Calculations on phosphorus(III) iodide (PI3) (P63) with optB86b-vdW yield a crystallographic density D_x of 4.45 g/cc and a decomposition energy (negative if stable) of 20 meV/atom. Experiment gives PI3 (P63) a density of 4.18 g/cm³ (hexagonal, X-ray density).
Calculations on GeV3C3Sn (Pmm2) (at p = 4 GPa) with PBEsol yield an atomic volume of 13.9 Å^3/atom.
Calculations on TiGe (P63/mmc) with PET-OMAD-S (machine-learned potential) yield an atomic volume of 20.9 Å^3/atom.
Calculations on Pd4Al3Si (R3) with r2SCAN yield a spectral width of the hyperbolic region of 0.00 eV, a chroma √(a*² + b*²) of 3, a L* value of 77, an a* of -2, a b* value of 3 and a lowest of the three principal plasma energies of 4.52 eV.
With PBE0@PBE, we obtain for carborundum (SiC) (P3m1) a calculated band gap of 2.05 eV. In the lab, SiC (6H, P63mc) shows a band gap of 3.03 eV (300 K).
Calculations on Sc3HfC2 (R-3m) with r2SCAN yield a solar absorptance α_s (flat surface) of 57 %, a localized surface plasmon resonance quality factor −ε_1/ε_2 at 633 nm of 0.00, a reflectivity at 633 nm of 46 %, a luminous transmittance in daylight (10 nm film) of 35 %, a difference in reflectivity between polarization directions at a wavelength of 633 nm of 2 points and an ω_p,mid/ω_p,max (principal values) of 1.
Calculations on cubic Rb2TiF6 (Fm-3m) with r²SCAN+rVV10 yield a heat of formation of -3.56 eV per atom.
With r2SCAN, we obtain for MgCoNi2B2 (P6222) an atomic volume of 9.8 Å^3/atom.